DFT results

* monoclinic CdZn5S3Se3 (Cm, #8): LDA electron effective mass 0.12 electron masses
* rhombohedral LiScS2 (R-3m, #166), under 4 GPa: LDA electron effective mass 0.46 electron masses